Calculated properties

| Formula | Symmetry | System | Method | Remark | Result |
|---|---|---|---|---|---|
| Pt-Ni compound Pt5Ni4 | - | (001) surface slab, thickness ≈ 8 Å, indexed as {210} in the underlying cubic cell, Au substituted for the outermost Ni | PBEsol | - | density of states within about 0.2 eV of the Fermi level 1.412 states/eV per atom; spin polarisation near the Fermi level -26.35 %; largest spin moment on one atom 0.654 μB |
| rhombohedral ordered In0.75Al0.25Sb0.5As0.5 | R3m | - | BEEF-vdW | - | density of states within about 0.2 eV of the Fermi level 0.046 states/eV per atom |
| monoclinic Pt-Au compound PtAu5 | C2/m | under 12 GPa pressure | BEEF-vdW | - | density of states within about 0.2 eV of the Fermi level 0.347 states/eV per atom |
| Y2TeS | R3m | - | MS-PBEl | - | density of states within about 0.2 eV of the Fermi level 0.178 states/eV per atom; mean Fermi velocity 3.246 10⁵ m/s |
| tetragonal Ru-Pt-Zn compound RuPt4Zn | P4/mmm | - | HSE06 | - | density of states within about 0.2 eV of the Fermi level 0.549 states/eV per atom; shear modulus (Hill average) 106.5 GPa; Young's modulus (Hill average) 280.1 GPa; elastic constant C11 434.0 GPa; elastic constant C12 145.7 GPa; elastic constant C13 193.8 GPa |
| Ca3Mg3Ga2 | P-62m | - | HSE06 | - | density of states within about 0.2 eV of the Fermi level 0.541 states/eV per atom |
| monoclinic cobalt chromium phosphide (CoCrP2) | P2_1/m | (010) facet, film 7.7 angstroms in thickness | PBEsol | - | density of states within about 0.2 eV of the Fermi level 0.836 states/eV per atom; spin polarisation near the Fermi level -9.40 %; largest spin moment on one atom 1.271 μB |
| V-W compound V2W | - | (10-10) surface slab, approximately 11 Å thick, {211} in cubic notation | PBEsol | - | density of states within about 0.2 eV of the Fermi level 1.307 states/eV per atom |
| cubic Mn-Co-Al compound MnCo2Al | Fm-3m | (110) in-plane biaxial strain of +0.8% | v2-sregTM | - | density of states within about 0.2 eV of the Fermi level 0.503 states/eV per atom; mean Fermi velocity 1.680 10⁵ m/s; spin polarisation near the Fermi level 84.49 %; largest spin moment on one atom 2.610 μB |
| monoclinic zirconium tantalum tin selenide (ZrTaSnSe6) | Cm | at the lattice parameters of ZrTaSnS6 | optPBE-vdW | - | density of states within about 0.2 eV of the Fermi level 0.249 states/eV per atom |
| orthorhombic Nb-Cr compound Nb5Cr | Cmmm | - | revTPSS | - | density of states within about 0.2 eV of the Fermi level 1.267 states/eV per atom |
| CsCl-type YAl | - | - | PBEsol | - | density of states within about 0.2 eV of the Fermi level 0.348 states/eV per atom; mean Fermi velocity 5.471 10⁵ m/s |
| orthorhombic yttrium iron nickel germanide (Y2FeNiGe4) | Amm2 | - | vdW-DF2 | - | density of states within about 0.2 eV of the Fermi level 0.773 states/eV per atom |
| cubic ordered Mo0.5W0.5V2 | F-43m | - | TPSS | - | density of states within about 0.2 eV of the Fermi level 0.582 states/eV per atom |
| SrVFeP2 | I-4m2 | - | LDA | - | density of states within about 0.2 eV of the Fermi level 0.905 states/eV per atom; spin polarisation near the Fermi level -12.04 %; largest spin moment on one atom 1.389 μB |
| Ta2NbRu | Fm-3m | (110) surface, 13.5 Å film | HSE06 | - | density of states within about 0.2 eV of the Fermi level 0.589 states/eV per atom |
| Hf2TaNbGe2 | Immm | (001) surface, 22.0 Å film | r²SCAN | - | density of states within about 0.2 eV of the Fermi level 0.504 states/eV per atom |
| BaZnSb2 | P4/nmm | - | optB88-vdW | - | density of states within about 0.2 eV of the Fermi level 0.157 states/eV per atom |
| Mg6BiSbN | F-43m | +2% biaxial strain in the (001) plane | SG4 | - | density of states within about 0.2 eV of the Fermi level 0.370 states/eV per atom; energy relative to the unstrained cell 1.686 meV/atom; mean in-plane stress, positive in tension 0.699 GPa |
| RuNiCuAl3 | Amm2 | - | HSEsol | - | density of states within about 0.2 eV of the Fermi level 0.365 states/eV per atom |
| orthorhombic scandium titanium ruthenium silicide (Sc2TiRu3Si3) | Amm2 | - | HSE06 | - | density of states within about 0.2 eV of the Fermi level 0.203 states/eV per atom |
| hexagonal titanium aluminum lead carbide (Ti4AlPbC2) | P-6m2 | - | r²SCAN | - | density of states within about 0.2 eV of the Fermi level 0.335 states/eV per atom |
| tetragonal Au-Ag-Zn compound Au2AgZn | P4mm | - | LDA | - | density of states within about 0.2 eV of the Fermi level 0.248 states/eV per atom; mean Fermi velocity 12.03 10⁵ m/s |
| orthorhombic Ta-W compound TaW | Pmm2 | - | HSE06 | doubtful: the average over energy may be far from the value at the Fermi level itself, and can even change the other way | density of states within about 0.2 eV of the Fermi level 0.705 states/eV per atom |
| MoCu3 | Pmm2 | - | vdW-DF-cx | - | density of states within about 0.2 eV of the Fermi level 0.632 states/eV per atom; mean Fermi velocity 3.104 10⁵ m/s |
| NaCl-type lanthanum monoxide | - | - | r²SCAN | - | density of states within about 0.2 eV of the Fermi level 0.501 states/eV per atom; mean Fermi velocity 7.090 10⁵ m/s; Drude plasma energy (mean over directions) 6.680 eV; resistivity times mean free path, ρλ (mean over directions) 8.739 10⁻¹⁶ Ω m² |
| tetragonal U-Pt-Sn compound U2Pt2Sn | P4/mbm | shear strain of +1.5% between the [100] and [001] directions | PBEsol | - | density of states within about 0.2 eV of the Fermi level 2.701 states/eV per atom; spin polarisation near the Fermi level 74.87 %; largest spin moment on one atom 1.622 μB; energy relative to the unstrained cell 0.568 meV/atom; shear stress 0.583 GPa |
| monoclinic calcium nickel nitride (Ca2NiN2) | C2/m | +1% [010] uniaxial strain | LDA | - | density of states within about 0.2 eV of the Fermi level 0.412 states/eV per atom |
| Ca5Pt4 | C2/m | - | PBEsol | doubtful: the k-mesh, or the interpolation on it, may be too coarse | density of states within about 0.2 eV of the Fermi level 0.287 states/eV per atom |
| tetragonal Ti-Nb-Pt-Cu compound TiNb2PtCu6 | P4mm | - | AM05 | - | density of states within about 0.2 eV of the Fermi level 0.785 states/eV per atom |
| orthorhombic CuPSe | Pmn2_1 | - | LDA | - | density of states within about 0.2 eV of the Fermi level 0.451 states/eV per atom |
| trigonal Pt-Au-Cu compound Pt3Au2Cu | P-3m1 | - | r2SCAN+rVV10 | - | density of states within about 0.2 eV of the Fermi level 0.493 states/eV per atom |